Calculated properties

## TiFe2Sn (P4/mmm)
DFT-r2SCAN results
second-order elastic constant C<sub>44</sub>: 131.2 GPa
Poisson's ratio (Voigt–Reuss–Hill average): 0.238
speed of sound (longitudinal, polycrystalline): 6.554 km s⁻¹
transverse acoustic velocity v<sub>T</sub> in polycrystalline form: 3.845 km s⁻¹
Debye temperature Θ<sub>D</sub> from the average sound velocity: 532.5 K

## RbAgBeBr<sub>4</sub> (P2<sub>1</sub>/m)
r2SCAN+rVV10 results
volume per atom: 28.0 Å³ per atom

## Pb<sub>4</sub>CdSe<sub>2</sub>Te<sub>3</sub> (R3m)
DFT-r2SCAN results
computed E<sub>gap</sub>: 0.62 eV

## Mn<sub>5</sub>FeAu<sub>2</sub>N<sub>2</sub> (I4/mmm)
v2-sregTM results
near-Fermi-level density of states (DOS, window half-width ≈ 0.2 eV): 0.487 states/eV per atom
spin polarization near E<sub>F</sub>: -36.74 %
largest single-site spin moment (m<sub>max</sub>): 3.396 Bohr magnetons

## InAl<sub>4</sub>SbAs<sub>4</sub> (R3m), -0.5% biaxial strain in the (11-20) plane
TASK results
computed E<sub>gap</sub>: 1.69 eV

## BaAg2SnTeS3 (P1)
r2SCAN and r2SCAN+rVV10 results
ε<sub>s</sub>: 16.1

## Zn<sub>4</sub>SiGe<sub>3</sub>O<sub>12</sub> (Cm), +3% biaxial strain in the (010) plane
evGW0@r2SCAN results
computed E<sub>gap</sub>: 5.88 eV

## Y<sub>3</sub>InO<sub>6</sub> (R-3), Y interstitial (Y<sub>i</sub>)
r2SCAN with HSE06 band edges results
remark: further charges may be stable
number of unpaired electrons in the +3 charge state: 0.00
number of unpaired electrons in the +1 charge state: 0.00
number of unpaired electrons in the 0 charge state: 1
number of unpaired electrons in the -1 charge state: 0.00